Simulation summary

compound; symmetry; theory; effective mass of holes at 7° to the a-axis [m_e]; hole mass along the b-axis [m_e]; hole effective mass at 7 degrees from the direction perpendicular to the ab plane [m_e]
K2PbPuSe4; P2/m; r²SCAN+rVV10; 0.52; 1.7; 4.1